{"formula": "Ca-Rh-Cu compound Ca3Rh2Cu", "sg": "P4/mmm", "xc": "DFT (r2SCAN)", "cell volume V [Å³]": 122.3, "number of formula units Z": 1}
{"formula": "Cd5MgS3Se3", "sg": "Pm", "xc": "DFT (PBE)", "unit cell volume (12 atoms) [Å³]": 333.7, "volume per atom [Å³]": 27.81}